DFT results

Compound & Symmetry & Method & in-plane conduction-band effective mass [m_e] & Electron DOS effective mass [m_e] & Effective conduction band density of states (300 K) [cm⁻³] & Energy separation between the two lowest conduction bands [eV] & Hole effective mass mh* [m_e] & Hole effective mass parallel to the layers [m_e] \\
\hline
monoclinic lithium guanidinate & No. 14 & r2SCAN+rVV10 & 0.74 & 0.98 & 2.4e+19 & 0.47 & 6.9 & 7.3 \\